DFT results

Calculations on Ca3ZnO4 (Cmmm) (-2.4% uniaxial strain along [001], other dimensions held) with r2SCAN meta-GGA yield a softest optical mode frequency at q = 0 (negative if unstable) of -38.05 1/cm, a one-third of the trace of the high-frequency dielectric tensor of 3.858 and an isotropically averaged refractive index n(λ → ∞) of 1.964. With r2SCAN meta-GGA, we obtain for Ta4W (R-3m) (-1.5% uniaxial strain along [11-20]) a softest optical mode frequency at q = 0 (negative if unstable) of 128.7 1/cm. Calculations on Zr5Ir (Cmmm) (on the lattice of Nb5Ir) with DFT (PBEsol) yield a softest optical mode frequency at q = 0 (negative if unstable) of 126.8 1/cm. With DFT (PBEsol), we obtain for epsilon-Ti2N (+1.5% uniaxial strain along [110]) a softest optical mode frequency at q = 0 (negative if unstable) of 76.72 1/cm. Calculations on Rb3YCl6 (R-3) (on the lattice of Rb3LaCl6) with r2SCAN meta-GGA yield a softest optical mode frequency at q = 0 (negative if unstable) of 51.61 1/cm. Calculations on AgPb2Br5 (C2/c) (at 0.5 GPa) with DFT (PBEsol) yield a softest optical mode frequency at q = 0 (negative if unstable) of 22.05 1/cm, a one-third of the trace of the high-frequency dielectric tensor of 6.662 and an isotropically averaged refractive index n(λ → ∞) of 2.581. With DFT (PBEsol), we obtain for Ge2BiSbTe5 (Cm) a softest optical mode frequency at q = 0 (negative if unstable) of -46.79 1/cm. With r2SCAN meta-GGA, we obtain for NaLi2BrI2 (I4/mmm) (at 3 GPa) a softest optical mode frequency at q = 0 (negative if unstable) of 50.82 1/cm, a one-third of the trace of the high-frequency dielectric tensor of 3.634, an isotropically averaged refractive index n(λ → ∞) of 1.906 and a linear birefringence (e-ray index minus o-ray index) of -0.022. With SevenNet-l3i5 (machine-learned potential), we obtain for Zr3AlO (Cmcm) a softest optical mode frequency at q = 0 (negative if unstable) of 89.44 1/cm. Calculations on Co4Al3Ge (Pmmm) with PET-OMat-S (machine-learned potential) yield a softest optical mode frequency at q = 0 (negative if unstable) of 116.9 1/cm. Calculations on CaNa2SiSTe3 (Cm) with PET-OMat-S (machine-learned potential) yield a softest optical mode frequency at q = 0 (negative if unstable) of 45.74 1/cm. Calculations on FePtF6 (R-3) (on the lattice of CuPtF6) with r2SCAN meta-GGA yield a softest optical mode frequency at q = 0 (negative if unstable) of -385.2 1/cm. Calculations on YPt3P (P4mm) (-3% biaxial strain in the (001) plane, other dimensions held) with PET-MAD-S 1.6 (machine-learned potential) yield a softest optical mode frequency at q = 0 (negative if unstable) of 86.56 1/cm. Measurements on unstrained Hf (P63/mmc) find an electron–phonon coupling constant of 0.34 (by McMillan's formula, from Tc and Debye temperature, mu* = 0.13). With DFT (PBEsol), we obtain for hcp Hf (+1% biaxial strain in the (10-10) plane, other dimensions held) a softest optical mode frequency at q = 0 (negative if unstable) of 78.04 1/cm, a total EPC strength λ of 0.414 and an electron mean free path at 300 K of 4.892 nm. With DFT (PBEsol), we obtain for Li7TaO6 (R3) (+1.2% biaxial strain in the (0001) plane) a softest optical mode frequency at q = 0 (negative if unstable) of 172.0 1/cm, a one-third of the trace of the high-frequency dielectric tensor of 3.475, an isotropically averaged refractive index n(λ → ∞) of 1.864 and a linear birefringence (e-ray index minus o-ray index) of 0.032. With PET-MAD-S 1.6 (machine-learned potential), we obtain for A15 Ta3Sb a softest optical mode frequency at q = 0 (negative if unstable) of 75.08 1/cm. With r2SCAN+D3(BJ), we obtain for C10H10Cl2CdN6O2 (P-1) (at 3 GPa) a softest optical mode frequency at q = 0 (negative if unstable) of 30.30 1/cm. Calculations on ZrNbGa2Sb2 (P4mm) with PET-OMat-S (machine-learned potential) yield a softest optical mode frequency at q = 0 (negative if unstable) of 77.48 1/cm. Calculations on Pt4AgTiCu4 (Pmmm) (-1.5% biaxial strain in the (100) plane) with r2SCAN meta-GGA yield a softest optical mode frequency at q = 0 (negative if unstable) of 44.74 1/cm. With HSE06 hybrid DFT, we obtain for ZrRuCuZn (Pmmm) a softest optical mode frequency at q = 0 (negative if unstable) of 117.4 1/cm. Calculations on ZnCd3SSe2Te (Cm) (+1% uniaxial strain along [010]) with DFT (PBEsol) yield a softest optical mode frequency at q = 0 (negative if unstable) of 31.89 1/cm. Calculations on Rb2NaCaF6 (Fm-3m) (at 9 GPa) with DFT (PBEsol) yield a softest optical mode frequency at q = 0 (negative if unstable) of -66.04 1/cm. Calculations on Mg3NBi (Pm-3m) with DFT-LDA yield a softest optical mode frequency at q = 0 (negative if unstable) of 143.5 1/cm. Calculations on HgGa4P4Se (R3m) with HSE06 hybrid DFT yield a softest optical mode frequency at q = 0 (negative if unstable) of 27.84 1/cm.